Compound, Space group, Theory, Result, experiment
Y(0001) bonded to LaAlO3(10−10) (rhombohedral perovskite structure), -, r²SCAN+rVV10 with HSE06 band edges, electron barrier 0.94 eV, -
TiPd3Zn, C2/c, DFT (r2SCAN), elastic constant (C46) -21.2 GPa, -
sodium telluride, Fm-3m, OFR2, formation energy -1.00 eV/atom, "formation enthalpy = -84 kcal/mol, or -1.21 eV/atom (298 K)"
KMnCrCl6, P-31c, r²SCAN+U+rVV10, magnetic moment 0.89 μB/atom, -
CdMn5Br12, C2/m, r²SCAN+U+rVV10, Curie temperature 7.3 K; mean field temperature 12 K; Curie Weiss temperature 5.7 K; magnon bandwidth 2.6 meV, -
RaCo2(PO4)2·H2O, C2, r²SCAN+U, "electrons per atom (filled shells, Co 3d) 7.2; band centre from the valence band top (filled shells, Co 3d) -2.25 eV; electrons per atom (filled shells, H 1s) 0.4; band centre from the valence band top (filled shells, H 1s) -8.28 eV; electrons per atom (filled shells, P 3p) 1.0; band centre from the valence band top (filled shells, P 3p) -5.41 eV", -
Cs4AuLiAs2, C2/m, AM05, formation energy -0.43 eV/atom, -
"interface of In0.4375Al0.4375Ga0.125Sb with Al0.25Ga0.75Sb, strained to In0.1875Al0.8125Sb (001)", -, HSE06 with spin–orbit coupling, electron barrier from the first layer into the second -0.210 eV; hole barrier from the first layer into the second -0.093 eV; calculated first layer's gap 0.940 eV; calculated second layer's gap 0.637 eV, -